Simulation summary

At the HSE06 level, an As atom occupying a S lattice site in MgPSeS$_2$ (C2/m, no. 12) (remark: further charges may be stable) shows a trap level E$_t$ − E$_v$ (3+/+) of 0.37 eV, a trap depth E$_c$ − E$_t$ (3+/+) of 3.08 eV, a trap level E$_t$ − E$_v$ (+/0) of 0.71 eV, a trap depth E$_c$ − E$_t$ (+/0) of 2.74 eV, a trap level E$_t$ − E$_v$ (0/−) of 1.69 eV and a trap depth E$_c$ − E$_t$ (0/−) of 1.76 eV.
According to r2SCAN, Ba2RhIrGa6 (C2/m) has an average Bader volume per Ba atom of 27.1 Å3, an average Bader volume per Rh atom of 22.9 Å3, an average Bader volume per Ir atom of 26.1 Å3 and an average Bader volume per Ga atom of 19.7 Å3.
At the r²SCAN+U level, NiCr$_2$O$_4$ (Ima2, no. 46) shows an effective mass of holes in the a direction of 1.9 m0, an effective mass of holes in the c direction of 2.5 m0 and a m$_h$* (∥ b) of 15 m0.
At the HISS level, LiSrCuCl$_3$F$_3$ (P1, no. 1) (remark: not the ground state; doubtful: this method may have relaxed the cell to another structure than the given one) shows a theoretical energy band gap of 1.9 eV.
At the r²SCAN+SOC level, mobile electrons in Cs$_2$TiF$_6$ (Fm-3m, no. 225) (remark: The electrons are so heavy that they may hop rather than move in bands, which the calculation assumes) shows an absolute Seebeck coefficient S(T = 600 K) at doping level N = 1e+18 cm⁻³ of -869 uV/K, an absolute Seebeck coefficient S(T = 600 K) at doping level N = 1e+19 cm⁻³ of -670 uV/K, an absolute Seebeck coefficient S(T = 600 K) at doping level N = 1e+20 cm⁻³ of -472 uV/K and an absolute Seebeck coefficient S(T = 600 K) at doping level N = 1e+21 cm⁻³ of -271 uV/K.
At the r²SCAN+U level, TlMnCr$_2$O$_8$ (C2/m, no. 12) shows a Curie-Weiss temperature θ$_{CW}$ of -1.1 K.
According to r2SCAN, PuOsH$_5$ (Cmcm, no. 63) has an electron effective mass of 4.50 m0.
At the r²SCAN+rVV10 with HSE06 band edges level, a vacancy on the K sublattice in K$_2$AgAs$_3$Se$_6$ (P2$_1$/c, no. 14) (crystallographic site 4e at (0.08, 0.12, 0.24), synthesis conditions most favoring the defect) shows a formation energy (charge 0, Fermi level at VBM) of 1.27 eV and a formation energy (charge -1, Fermi level at VBM) of 1.46 eV.
At the r²SCAN+rVV10 level, P-6m2 MoP(10-11) on R-3c InF3(0001) (remark: this method failed a lab check: work of separation) shows an ideal work of separation of 1.13 J m⁻².
At the HSE06 level, a Li atom occupying a Mg lattice site next to a Ti atom occupying a Mg lattice site in periclase (MgO) shows a binding energy E$_b$ (energy cost of separating the pair) for Fermi energy at the valence band edge of 0.59 eV, a binding energy E$_b$ (energy cost of separating the pair) for Fermi energy at mid-gap of 0.80 eV, a binding energy E$_b$ (energy cost of separating the pair) for Fermi energy at the conduction band edge of 0.08 eV and a binding energy E$_b$ (energy cost of separating the pair) for neutral defects of 5.11 eV.
At the r2SCAN level, the (0001) surface of Li2CaSi4S4 (P-3m1) shows a γ$_{surf}$ of 0.2 J m⁻².
According to r2SCAN, Cu$_3$HfSe$_4$ (P-43m, no. 215) has an unscreened Drude ħω_p of 2.25 eV, a lowest plasmon energy ħω_pl of 8.35 eV, a fraction of incident sunlight absorbed by an opaque specimen of 77 %, a T$_{vis}$ of a 10 nm film of 89 % and a mean ε2 over 800–2500 nm (interband only, no Drude term) of 3.3.
According to r2SCAN, Ba$_3$Pt$_3$Ga (C2/m, no. 12) has a V/N of 28 Å³ per atom.
At the r²SCAN+rVV10 level, Hg2CdTeSe2 (Cmc21) shows a V/N of 31 Å³ per atom.
At the HSE06+D3 level, stibnite Sb$_2$S$_3$ ([001] axis strained uniaxially by +2%) shows a theoretical energy band gap of 1.9 eV. Measurements on unstrained Sb2S3 (Pnma) find a band gap of 1.78 eV (298 K, direct).
According to r²SCAN+SOC, mobile electrons in Ce(AsO$_4$)F (Pnma, no. 62) (remark: The undoped crystal's own electrons and holes change the coefficient by 10 μV/K or more up to 10¹⁸ per cm³ at 900 K, and the second set's often at heavier doping and lower temperature too. Those values hang on the gap, and on giving electrons and holes the same relaxation time. r2SCAN usually makes a gap too narrow; The electrons are so heavy that they may hop rather than move in bands, which the calculation assumes) has an absolute Seebeck coefficient S(T = 300 K) at doping level N = 1e+18 cm⁻³ of -886 uV/K, an absolute Seebeck coefficient S(T = 300 K) at doping level N = 1e+19 cm⁻³ of -688 uV/K, an absolute Seebeck coefficient S(T = 300 K) at doping level N = 1e+20 cm⁻³ of -489 uV/K and an absolute Seebeck coefficient S(T = 300 K) at doping level N = 1e+21 cm⁻³ of -291 uV/K.